First-principles data

| compound | space group | functional | long-wavelength refractive index | electronic dielectric constant | n at 589 nm | zero-frequency electronic birefringence Δn(0) | optical birefringence at 589 nm | threshold energy for direct absorption of 1 per micrometer [eV] |
|---|---|---|---|---|---|---|---|---|
| CsNaZnTe2 | C2/c | r2SCAN+rVV10 shifted to the HSE06 gap | 2.27 | 5.14 | 2.45 | 0.104 | 0.111 | 2.88 |